DFT results

NaCl-type indium monotelluride was studied in WC, where its unit cell volume (8 atoms) equals 237.7 Å³ and its volume per atom equals 29.72 Å³.

Tl2Mn3Se4 in C222 was studied in r²SCAN+rVV10, where its volume of the unit cell (18 atoms) equals 457.6 Å³.

Within r2SCAN, B4PNSb2 in Pmm2 is found to have a volume of the conventional unit cell (8 atoms) of 105.3 Å³.

Hf3TiBi2As2 in P3m1 was studied in PBEsol, where its volume of the unit cell equals 169.9 Å³ and its number of formula units Z equals 1.

Within r²SCAN+rVV10, Rb2GeSe3 in C2/m is found to have a conventional cell volume of 805.0 Å³, a number of atoms in the cell of 24 and a volume per atom of 33.54 Å³.

YCuTe2 in P2/m was studied in r²SCAN+rVV10, where its unit-cell volume equals 219.9 Å³ and its number of atoms in the cell equals 8.

Within PET-OMat-S (machine-learned potential), NbMo2 in Fmmm is found to have a cell volume of 198.6 Å³, a number of atoms in the cell of 12 and a volume per atom of 16.55 Å³.

niobium(V) oxide in Cmmm was studied in PBE, where its unit cell volume (Z = 2) equals 196.7 Å³.

Within PBEsol, HfZrNb2N4 in P2/m is found to have a volume of the conventional unit cell of 88.06 Å³ and a number of atoms in the cell of 8.

antifluorite potassium selenide in Fm-3m was studied in PET-MAD-S 1.6+D3(BJ) (machine-learned potential), where its conventional cell volume equals 437.9 Å³ and its number of atoms in the cell equals 12.

Within r2SCAN, YInS3 in Pnma is found to have a unit-cell volume (Z = 4) of 442.0 Å³.

GaBiS2 in P2/c was studied in r2SCAN, where its volume of the unit cell (Z = 2) equals 181.2 Å³ and its volume per atom equals 22.65 Å³.

Within MACE-MPA-0 (machine-learned potential), LaZrCo2Si2 in P-3m1 is found to have a unit cell volume of 108.0 Å³ and a number of atoms in the cell of 6.

Within GFN1-xTB (tight binding), GaAl5As2P4 in Pm is found to have a volume of the unit cell (12 atoms) of 259.1 Å³.

SiWCN in P3m1 was studied in PET-OMat-S (machine-learned potential), where its cell volume V (Z = 1) equals 44.27 Å³.

Cs2KInBr4 in P2/m was studied in PBEsol, where its unit cell volume equals 321.9 Å³, its number of atoms in the cell equals 8 and its volume per atom equals 40.24 Å³.